Calculated properties

Q: What does r²SCAN give for Ba2MnNbO6 in I4/mmm?
A: The magnetic moment is 0.00 μB per formula unit.

Q: What does PBEsol give for Ba2MgMnO6 in Fm-3m?
A: The magnetic moment is 1.00 μB/formula unit.

Task: estimate the r²SCAN result for TlAgMg2F6 in Fm-3m.
Answer: total magnetic moment 0.00 μB per formula unit

Q: What does PBE give for EuSe2 in I4/mcm?
A: The total spin moment is 7.0 μB per formula unit.

Q: What does AM05 give for L12 Ni3Au (remark: another spin order may be lower)?
A: The M_tot is 1.56 μB per formula unit.

Q: What does r²SCAN give for CrAu6Al2 in Fmmm?
A: The total spin moment is 0.00 μB per formula unit.

Task: estimate the r2SCAN+rVV10 result for ZrSnSe4 in P2/m.
Answer: total magnetic moment per formula unit 0.00 μB

Task: estimate the vdW-DF-cx result for ZrCl3 in P6_3/mcm.
Answer: magnetic moment 0.00 μB per formula unit